SnTe2 (I4/mmm)
functional: r²SCAN+rVV10
colour CIELAB (L*): 83
colour CIELAB (a*): -2
colour CIELAB (b*): -1
colour CIELAB (C*): 2